First-principles data

| formula | space group | method | result |
|---|---|---|---|
| FrY5S8 (francium yttrium sulfide) | C2/m, monoclinic | r²SCAN+rVV10 | formation energy relative to the convex hull 4 meV per atom; calculated density 4.04 g cm⁻³; formation energy with SOC -2.339 eV atom⁻¹ |
| NaLi2AgI4 (sodium lithium silver iodide) | I-42m, tetragonal | r²SCAN | lowest q = 0 optical phonon frequency ν_opt (minus sign if imaginary) 35.29 cm^-1; mean electronic dielectric constant ε∞ 3.191; orientationally averaged refractive index in the long-wavelength limit 1.786; double refraction (ne − no) 0.025 |
| SrMnIrGe2 (strontium manganese iridium germanide) | I-4m2, tetragonal | r²SCAN | Fermi-level DOS projected onto Sr 4d orbitals (per eV per Sr atom) 0.25; Fermi-level DOS projected onto Mn 3d orbitals (per eV per Mn atom) 0.43; Fermi-level DOS projected onto Ir 5d orbitals (per eV per Ir atom) 0.46; Fermi-level DOS projected onto Ge 4s orbitals (per eV per Ge atom) 0.022; Fermi-level DOS projected onto Ge 4p orbitals (per eV per Ge atom) 0.23 |
| Ba4SrIn6 | P-6m2 | r²SCAN | B0 29 GPa |